Simulation summary

When CsZnScSe3 [Cmcm] is calculated with DFT-HSE06, the unit cell volume is 685.4 Å³ and the number of formula units Z is 4.

We ran r²SCAN+rVV10 on Cu3VTe2Se2 [Cmm2] and found that its unit cell volume (Z = 2) is 369.1 Å³.

When ZnMgS2 [I41/amd] is calculated with AM05, the unit cell volume is 266.7 Å³ and the number of formula units Z is 4.

We ran r²SCAN+SOC on CuAgMg [P4/nmm] and found that its unit cell volume is 94.75 Å³, its number of formula units Z is 2 and its volume per atom is 15.79 Å³.

When CsHf2N3 [P-3m1] is calculated with DFT (LDA), the unit cell volume is 87.31 Å³ and the number of formula units Z is 1.

We ran PET-OMAD-S (machine-learned potential) on sphalerite (zinc monosulfide) and found that its unit cell volume is 153.8 Å³ and its number of atoms in the cell is 8.

When Cs2KYbBr6 [Fm-3m] is calculated with r²SCAN+rVV10, the unit cell volume is 1546 Å³ and the number of formula units Z is 4.

We ran r²SCAN0 on orthorhombic lithium indium disulfide and found that its unit cell volume is 361.8 Å³ and its number of atoms in the cell is 16.

When IrZn3 [I4/mmm] is calculated with DFT-HSE06, the unit cell volume (8 atoms) is 110.7 Å³ and the volume per atom is 13.84 Å³.

We ran DFT-HSE06 on BaSr2Hg4 [Immm] and found that its unit cell volume (14 atoms) is 474.8 Å³ and its volume per atom is 33.91 Å³.

We ran PET-OMAD-S (machine-learned potential) on PbMgCa [Pnma] and found that its unit cell volume is 326.7 Å³ and its number of atoms in the cell is 12.

When Ir2ZrMg [Fm-3m] is calculated with DFT (LDA), the unit cell volume (Z = 4) is 250.6 Å³.

We ran PET-OMat-S (machine-learned potential) on Sn5ZrN8 [R-3m] and found that its unit cell volume (hexagonal axes, 42 atoms) is 575.5 Å³.

We ran DFT (LDA) on PIN (Pb2InNbO6) [P4/mmm] and found that its unit cell volume (Z = 1) is 134.0 Å³.

We ran DFT (LDA) on NiCoW2 [P4/mmm] (remark: not the ground state; doubtful) and found that its unit cell volume is 51.00 Å³ and its number of formula units Z is 1.

We ran DFT-PBEsol on Nb2TiN3 [P-3m1] and found that its unit cell volume (6 atoms) is 60.45 Å³.